Computed values

Calculations on Ca1 O7 Ti3 (P2$_1$/m, monoclinic) with DFT (r2SCAN) yield a volume of the unit cell of 260.7 Å³ and a number of formula units Z of 2. Calculations on Ba1 Si2 (P4$_3$32, cubic) with WC yield a volume of the unit cell (Z = 4) of 299.0 Å³. Calculations on Hf4 Ir3 Os1 (Im$\bar{3}$m, cubic) with DFT (r2SCAN) yield a volume of the unit cell of 277.3 Å³, a number of atoms in the cell of 16 and a volume per atom of 17.33 Å³. With PBE0, we obtain for BiCrO3 (R-3c) (remark: not the ground state) a volume of the unit cell (hexagonal axes) of 344.7 Å³, a number of formula units Z of 6 and a volume per atom of 11.49 Å³. Calculations on In2 N7 Sc4 Y1 (R3m, rhombohedral) with PET-OMAD-S (machine-learned potential) yield a volume of the unit cell (hexagonal axes) of 503.0 Å³, a number of atoms in the cell of 42 and a volume per atom of 11.98 Å³. Calculations on Ge1 S1 Sn1 Te1 (Amm2, orthorhombic) with rev-vdW-DF2 yield a volume of the unit cell of 207.3 Å³ and a number of formula units Z of 2. With DFT (r2SCAN), we obtain for AgIn5S4Se4 (P-42m) a volume of the unit cell (14 atoms) of 386.2 Å³. Calculations on Ga4 N1 Sb3 (Pmm2, orthorhombic) with r²SCAN+SOC yield a volume of the unit cell of 188.2 Å³ and a number of atoms in the cell of 8.